Calculated properties

| Crystal | Symmetry | Method | Result |
|---|---|---|---|
| KBC4N4 | I41/a | r2SCAN+rVV10 | unit cell volume 660.8 Å³; number of formula units Z 4; volume per atom 16.52 Å³ |
| Sr4CdO5 | I4/mmm | MACE-MPA-0 (machine-learned potential) | unit cell volume 335.7 Å³; number of atoms in the cell 20 |
| zinc-blende InBi | - | LDA | unit cell volume (8 atoms) 297.4 Å³ |
| Nb6FeSb2 | P-62m | PBEsol | unit cell volume (Z = 1) 159.6 Å³ |
| Ba2SrTi3O9 | Pm | PBE | unit cell volume 196.9 Å³; number of formula units Z 1 |
| W2RuCo2Si4 | P3m1 | PBEsol | unit cell volume 128.6 Å³; number of atoms in the cell 9 |
| Al3BSb4 | P-43m | PBE | unit cell volume 215.6 Å³; number of atoms in the cell 8 |
| SnPbSi8Ge8C2 | P1 | PBEsol | unit cell volume (Z = 1) 399.3 Å³ |
| CoAg4Ni3 | Pm | PET-OMat-S (machine-learned potential) | unit cell volume 114.9 Å³; number of formula units Z 1; volume per atom 14.36 Å³ |
| LaIr2B3 | P6/mmm | r2SCAN | unit cell volume (6 atoms) 81.36 Å³; volume per atom 13.56 Å³ |
| YNi4P2 | P42/mnm | r2SCAN | unit cell volume 178.2 Å³; number of formula units Z 2 |
| Sb2Cl3Br3 | Pm | PBE+D3(BJ) | unit cell volume 530.0 Å³; number of formula units Z 2; volume per atom 33.12 Å³ |
| KSbF4 | P-421m | r2SCAN+rVV10 | unit cell volume 215.6 Å³; number of atoms in the cell 12 |
| Cd2SnGeN4 | I-4 | B3LYP | unit cell volume 235.2 Å³; number of formula units Z 2 |
| Ti6FeRuRh4 | I4/mmm | HSE06 | unit cell volume 344.1 Å³; number of atoms in the cell 24 |
| ordered YGe0.75Si0.25 | Pmm2 | r2SCAN | unit cell volume (8 atoms) 179.7 Å³; volume per atom 22.46 Å³ |
| BiCl | C2/m | LDA | unit cell volume (16 atoms) 465.6 Å³; volume per atom 29.10 Å³ |
| SbAs | R3m | r2SCAN+D3 | unit cell volume (hexagonal axes) 154.0 Å³; number of atoms in the cell 6; volume per atom 25.67 Å³ |
| Ba2Ni2S | P63/mmc | r2SCAN | unit cell volume 258.7 Å³; number of atoms in the cell 10 |
| BaGaAl | P4/nmm | PBEsol | unit cell volume (6 atoms) 160.5 Å³; volume per atom 26.74 Å³ |
| C10H14ClNO3 | P21 | r2SCAN+rVV10 | unit cell volume 539.4 Å³; number of formula units Z 2; volume per atom 9.300 Å³ |
| CdCuB4H16 | Cmm2 | PBEsol | unit cell volume 352.5 Å³; number of formula units Z 2; volume per atom 8.011 Å³ |
| PbTa2S3 | P-3m1 | r2SCAN+rVV10 | unit cell volume (6 atoms) 117.2 Å³ |
| C7H12Cl6N6O6 | C2 | r2SCAN+rVV10 | unit cell volume (Z = 2) 853.2 Å³ |
| HfSnGe4Si2O16 | Cm | PET-OMAD-S (machine-learned potential) | unit cell volume (48 atoms) 465.9 Å³ |
| ThOF2 | P63/mmc | r2SCAN | unit cell volume 104.0 Å³; number of atoms in the cell 8 |
| LaHg2Bi | P4/mmm | r2SCAN | unit cell volume 113.7 Å³; number of atoms in the cell 4 |
| Ca3ZnO4 | Pm | PBEsol | unit cell volume (Z = 1) 119.7 Å³ |
| ZrMo2C | P63/mmc | r2SCAN+SOC | unit cell volume (8 atoms) 120.3 Å³ |
| C6H18Cl4CoN2 | P-1 | r2SCAN+rVV10 | unit cell volume 656.0 Å³; number of atoms in the cell 62; volume per atom 10.58 Å³ |
| Sr2Pd2O5 | P21/c | r2SCAN | unit cell volume (Z = 4) 490.3 Å³; volume per atom 13.62 Å³ |
| Al4Te2SeS | R3m | HSE06+D3 | unit cell volume (hexagonal axes) 658.1 Å³; number of formula units Z 3 |